DFT results

Compound; Symmetry; Functional; Result
beta-GaTe; -; HSE06+D3(BJ); volume of the unit cell (Z = 4) 230.8 Å³
Sn₂TiS₄TeSe; Cm, #8; r²SCAN+D3(BJ); "volume of the conventional unit cell 441.2 Å³; number of atoms in the cell 18"